Computed values

With r2SCAN meta-GGA, we obtain for Zn5Ga [P-62m] a D(EF) of 0.23 per eV per atom. Calculations on tetragonal Zr₃Cu₂Au [P4mm] with r2SCAN meta-GGA yield a D(EF) of 0.61 per eV per atom. With r2SCAN meta-GGA, we obtain for ScTiCo4 [F-43m] a D(EF) of 0.88 per eV per atom. Calculations on Ag4Te2SeS5 [Amm2] with r²SCAN+rVV10 yield a D(EF) of 0.23 per eV per atom. Calculations on MgRh2ZnGa2 [P-3m1] with r2SCAN meta-GGA yield a D(EF) of 0.35 per eV per atom. Calculations on trigonal Bi₂InO₆ [P321] with r2SCAN meta-GGA yield a D(EF) of 0.20 per eV per atom. Calculations on tetragonal CeGa₂Al₂ [I4/mmm] with r2SCAN meta-GGA yield a D(EF) of 0.54 per eV per atom. With r2SCAN meta-GGA, we obtain for rhombohedral Ta₇Ir₆ [R3̄m] a D(EF) of 0.84 per eV per atom. With r2SCAN meta-GGA, we obtain for orthorhombic YMnGe [Pnma] a D(EF) of 0.50 per eV per atom. Calculations on tetragonal SrIn₆Sn₂ [P4/mmm] with r2SCAN meta-GGA yield a D(EF) of 0.41 per eV per atom. With r2SCAN meta-GGA, we obtain for Ca2AgZn16 [R3m] a D(EF) of 0.29 per eV per atom. With r2SCAN meta-GGA, we obtain for tetragonal Y₂HfRh₅Ga₂ [P4/mbm] a D(EF) of 0.34 per eV per atom. With r2SCAN meta-GGA, we obtain for La2Pt3Al4Sn [P-4m2] a D(EF) of 0.57 per eV per atom. With r2SCAN meta-GGA, we obtain for tetragonal AgAu₅Zn₄ [P4/mmm] a D(EF) of 0.24 per eV per atom. Calculations on monoclinic La₃IrPt [C2/m] with r2SCAN meta-GGA yield a D(EF) of 0.67 per eV per atom. Calculations on K3Po2 [C2/c] with r²SCAN+rVV10 yield a D(EF) of 0.098 per eV per atom.